Computed values

TiCdCsCl6 (space group C2, #5) was studied in r2SCAN+U+rVV10, where its principal EFG component V_zz at the Cs site equals -6.33 ×10²¹ V/m², its Cs quadrupolar asymmetry parameter η_Q equals 0.02, its Cs quadrupolar coupling constant C_Q (absolute value) equals 0.525 MHz, its highest pure quadrupole resonance frequency of cesium equals 0.113 MHz, its principal EFG component V_zz at the Cd site equals 1.58 ×10²¹ V/m² and its Cd quadrupolar asymmetry parameter η_Q equals 0.64.
Within r²SCAN, GaMg2BaGe (space group I4mm, #107) is found to have a principal EFG component V_zz at the Ba site of 6.53 ×10²¹ V/m², a Ba quadrupolar asymmetry parameter η_Q of 0.00, a Ba quadrupolar coupling constant C_Q (absolute value) of 37.3 MHz, a highest pure quadrupole resonance frequency of barium of 18.6 MHz, a principal EFG component V_zz at the Mg site of -0.66 ×10²¹ V/m² and a Mg quadrupolar asymmetry parameter η_Q of 0.30.
MgPbKCl6 (space group P-31c, #163) was studied in r2SCAN+rVV10, where its principal EFG component V_zz at the K site equals -0.35 ×10²¹ V/m², its K quadrupolar asymmetry parameter η_Q equals 0.03, its K quadrupolar coupling constant C_Q (absolute value) equals 0.511 MHz, its highest pure quadrupole resonance frequency of potassium equals 0.256 MHz, its principal EFG component V_zz at the Pb site equals 3.23 ×10²¹ V/m² and its Pb quadrupolar asymmetry parameter η_Q equals 0.00.
Fe2Cs9O8 (space group C2/c, #15) was studied in r2SCAN+U, where its principal EFG component V_zz at the Fe site equals 1.90 ×10²¹ V/m² and its Fe quadrupolar asymmetry parameter η_Q equals 0.79.
Within r2SCAN+rVV10, RuC3O3Br2 (space group C2/m, #12) is found to have a principal EFG component V_zz at the Ru site of -4.77 ×10²¹ V/m², a Ru quadrupolar asymmetry parameter η_Q of 0.05, a Ru quadrupolar coupling constant C_Q (absolute value) of 53.0 MHz and a highest pure quadrupole resonance frequency of ruthenium of 15.9 MHz.
C14H12AgN3O5 (space group P-1, #2) was studied in r2SCAN+rVV10, where its principal EFG component V_zz at the Ag site equals 17.7 ×10²¹ V/m² and its Ag quadrupolar asymmetry parameter η_Q equals 0.65.
TiCs2P4O13 (space group P-1, #2) was studied in r²SCAN, where its principal EFG component V_zz at the Ti site equals -2.51 ×10²¹ V/m², its Ti quadrupolar asymmetry parameter η_Q equals 0.77, its Ti quadrupolar coupling constant C_Q (absolute value) equals 15.0 MHz and its highest pure quadrupole resonance frequency of titanium equals 3.00 MHz.
Ag3Co(CN)6 (silver hexacyanocobaltate(III)) (space group P-31m, #162) was studied in r²SCAN, where its principal EFG component V_zz at the Ag site equals -25.3 ×10²¹ V/m², its Ag quadrupolar asymmetry parameter η_Q equals 0.13, its principal EFG component V_zz at the Co site equals -0.096 ×10²¹ V/m², its Co quadrupolar asymmetry parameter η_Q equals 0.00, its Co quadrupolar coupling constant C_Q (absolute value) equals 0.977 MHz and its highest pure quadrupole resonance frequency of cobalt equals 0.209 MHz.